First-principles data

rock-salt magnesium oxide (100) contacted by trigonal discandium carbide (0001) by r²SCAN+rVV10 with HSE06 band edges (remark: this method failed a lab check: a barrier's change between two metals on one substrate) => φBn 0.988 eV, φBp 5.71 eV
CaNbO3 [Pnma], (010) surface by r2SCAN => electron work function 2.91 eV
Nd2HfS5 [Pnma] by r2SCAN => mean atoms-in-molecules (AIM) charge on Nd 1.96 e, mean atoms-in-molecules (AIM) charge on Hf 2.26 e, mean atoms-in-molecules (AIM) charge on S -1.24 e
LaY₄Rh₅ [P4/mmm] by r2SCAN => CIE L* 72, redness (a*) 8, CIELAB yellow-blue coordinate b* 5, CIELAB chroma C* 10